{"formula": "CuF", "sg": "F-43m", "xc": "HSE06", "conventional cell volume [Å³]": 115.6, "number of atoms in the cell": 8}
{"formula": "monoclinic Ti2Fe3Co2", "sg": "Cm", "xc": "MACE-MPA-0 (machine-learned potential)", "unit-cell volume (14 atoms) [Å³]": 177.5}